First-principles data

At the r2SCAN+rVV10 level, PaIn₃Br₇ (space group Cm) shows a ΔE_hull of 43 meV atom⁻¹, an atomisation energy per atom of 3.43 eV atom⁻¹, a density of 4.92 g cm⁻³ and a spin-orbit-corrected formation energy per atom of -1.133 eV atom⁻¹.

According to r2SCAN+U, TaHfCrO₆ (space group P4₂nm) has a ΔE_hull of 23 meV atom⁻¹, a density of 8.19 g cm⁻³ and a spin-orbit-corrected formation energy per atom of -3.191 eV atom⁻¹.

At the r2SCAN level, CaHoCuS3 (space group Cmcm) (remark: 4f levels left out) shows a ΔE_hull of 0.0 meV atom⁻¹ and a density of 4.95 g cm⁻³.

According to r2SCAN+U+rVV10, V₃TeBr₄Cl₃ (space group P1) has a ΔE_hull of 139 meV atom⁻¹, a density of 4.12 g cm⁻³ and a spin-orbit-corrected formation energy per atom of -1.069 eV atom⁻¹.

At the r2SCAN level, K6PuO6 (space group R-3) shows a ΔE_hull of 0.0 meV atom⁻¹, an atomisation energy per atom of 3.93 eV atom⁻¹, a density of 3.92 g cm⁻³ and a spin-orbit-corrected formation energy per atom of -2.006 eV atom⁻¹.

At the r2SCAN+rVV10 level, O₂Pd₂H₃F₁₂ (space group P1̄) shows a ΔE_hull of 0.0 meV atom⁻¹, an atomisation energy per atom of 3.00 eV atom⁻¹ and a density of 3.64 g cm⁻³.

At the r2SCAN+rVV10 level, SnSrI₄ (space group C2/m) shows a ΔE_hull of 10 meV atom⁻¹, an atomisation energy per atom of 3.09 eV atom⁻¹, a density of 4.59 g cm⁻³ and a spin-orbit-corrected formation energy per atom of -1.204 eV atom⁻¹.

At the r2SCAN level, K3NaPu2O6 (space group C2/c) shows a ΔE_hull of 0.0 meV atom⁻¹, an atomisation energy per atom of 4.84 eV atom⁻¹, a density of 6.12 g cm⁻³ and a spin-orbit-corrected formation energy per atom of -2.597 eV atom⁻¹.

At the r2SCAN+rVV10 level, Ac₄CaS₇ (space group Cm) shows a ΔE_hull of 67 meV atom⁻¹, an atomisation energy per atom of 5.74 eV atom⁻¹, a density of 5.71 g cm⁻³ and a spin-orbit-corrected formation energy per atom of -2.474 eV atom⁻¹.

At the r2SCAN level, Tb₂BaO₄ (space group Pnma) (remark: 4f levels left out) shows a ΔE_hull of 0.0 meV atom⁻¹ and a density of 7.81 g cm⁻³.

According to r2SCAN, CrAlPdO₆ (space group P4₂nm) has a ΔE_hull of 51 meV atom⁻¹, an atomisation energy per atom of 4.90 eV atom⁻¹ and a density of 5.44 g cm⁻³.

At the r2SCAN+rVV10 level, PuCuGeTe₃ (space group P2₁/m) shows a ΔE_hull of 72 meV atom⁻¹, an atomisation energy per atom of 3.82 eV atom⁻¹, a density of 7.74 g cm⁻³ and a spin-orbit-corrected formation energy per atom of -0.560 eV atom⁻¹.

At the r2SCAN level, VPbOF₅ (space group Pbcm) shows a ΔE_hull of 0.0 meV atom⁻¹, an atomisation energy per atom of 4.64 eV atom⁻¹, a density of 5.50 g cm⁻³ and a spin-orbit-corrected formation energy per atom of -2.752 eV atom⁻¹.

At the r2SCAN+rVV10 level, Rb3ScNp2S6 (space group C2/m) shows a ΔE_hull of 12 meV atom⁻¹, an atomisation energy per atom of 4.86 eV atom⁻¹, a density of 4.95 g cm⁻³ and a spin-orbit-corrected formation energy per atom of -1.887 eV atom⁻¹.

At the r2SCAN+rVV10 level, VAgCs₂Se₄ (space group Fddd) shows a ΔE_hull of 0.0 meV atom⁻¹, an atomisation energy per atom of 3.61 eV atom⁻¹ and a density of 4.64 g cm⁻³.

According to r2SCAN, RhCaBa₂O₆ (space group Fm3̄m) has a ΔE_hull of 0.0 meV atom⁻¹, an atomisation energy per atom of 5.13 eV atom⁻¹ and a density of 5.87 g cm⁻³.

At the r2SCAN+U+rVV10 level, FeNa₄I₆F (space group F4̄3m) shows a ΔE_hull of 186 meV atom⁻¹, a density of 3.22 g cm⁻³ and a spin-orbit-corrected formation energy per atom of -1.157 eV atom⁻¹.

According to r2SCAN+rVV10, Bi₂AlKCs₂ (space group Ibam) has a ΔE_hull of 0.0 meV atom⁻¹, an atomisation energy per atom of 2.40 eV atom⁻¹, a density of 4.93 g cm⁻³ and a spin-orbit-corrected formation energy per atom of -0.498 eV atom⁻¹.

According to r2SCAN, AmFr₄O₅ (space group C2) has a ΔE_hull of 22 meV atom⁻¹, a density of 7.79 g cm⁻³ and a spin-orbit-corrected formation energy per atom of -1.864 eV atom⁻¹.

At the r2SCAN+U level, VNb₆Tl₂Cl₁₈ (space group R3̄) shows a ΔE_hull of 2 meV atom⁻¹, a density of 4.44 g cm⁻³ and a spin-orbit-corrected formation energy per atom of -1.487 eV atom⁻¹.

At the r2SCAN level, CdSbO₂Cl (space group P2₁/m) shows a ΔE_hull of 0.0 meV atom⁻¹, an atomisation energy per atom of 3.54 eV atom⁻¹, a density of 5.52 g cm⁻³ and a spin-orbit-corrected formation energy per atom of -1.416 eV atom⁻¹.

At the r2SCAN+rVV10 level, RbI2 (space group I4/mmm) shows a ΔE_hull of 35 meV atom⁻¹, an atomisation energy per atom of 2.38 eV atom⁻¹, a density of 3.99 g cm⁻³ and a spin-orbit-corrected formation energy per atom of -1.127 eV atom⁻¹.

According to r2SCAN+rVV10, Sr3P2F (space group C2/c) has a ΔE_hull of 86 meV atom⁻¹, an atomisation energy per atom of 4.26 eV atom⁻¹ and a density of 3.64 g cm⁻³.

According to r2SCAN+rVV10, K₃AsS₄ (space group Pnma) has a ΔE_hull of 0.0 meV atom⁻¹, an atomisation energy per atom of 3.32 eV atom⁻¹ and a density of 2.42 g cm⁻³.

According to r2SCAN+rVV10, PmOI (space group P4/nmm) (remark: 4f levels left out) has a ΔE_hull of 0.0 meV atom⁻¹, a density of 6.38 g cm⁻³ and a spin-orbit-corrected formation energy per atom of -2.996 eV atom⁻¹.

At the r2SCAN+rVV10 level, PbK₂RbCl₅ (space group Immm) shows a ΔE_hull of 99 meV atom⁻¹, an atomisation energy per atom of 3.30 eV atom⁻¹, a density of 2.91 g cm⁻³ and a spin-orbit-corrected formation energy per atom of -1.896 eV atom⁻¹.

According to r2SCAN+rVV10, Ba2EuCl7 (space group P21/c) has a ΔE_hull of 21 meV atom⁻¹, an atomisation energy per atom of 4.38 eV atom⁻¹ and a density of 4.02 g cm⁻³.

According to r2SCAN, PdRhF6 (space group P21/c) has a ΔE_hull of 25 meV atom⁻¹, an atomisation energy per atom of 3.47 eV atom⁻¹ and a density of 5.35 g cm⁻³.

According to r2SCAN+rVV10, C₁₉H₁₆ClNO₃ (space group P2₁) has a ΔE_hull of 310 meV atom⁻¹, an atomisation energy per atom of 5.05 eV atom⁻¹ and a density of 1.44 g cm⁻³.

According to r2SCAN+rVV10, V₃UCsO₁₁ (space group P2₁/c) has a ΔE_hull of 0.0 meV atom⁻¹, an atomisation energy per atom of 6.08 eV atom⁻¹, a density of 5.04 g cm⁻³ and a spin-orbit-corrected formation energy per atom of -2.774 eV atom⁻¹.

At the r2SCAN+rVV10 level, IrNaK₂Br₆ (space group R3̄) shows a ΔE_hull of 38 meV atom⁻¹, an atomisation energy per atom of 3.21 eV atom⁻¹, a density of 4.44 g cm⁻³ and a spin-orbit-corrected formation energy per atom of -1.267 eV atom⁻¹.

At the r2SCAN+rVV10 level, GaH₂Cl₃ (space group Cmcm) shows a ΔE_hull of 32 meV atom⁻¹, an atomisation energy per atom of 2.82 eV atom⁻¹ and a density of 2.43 g cm⁻³.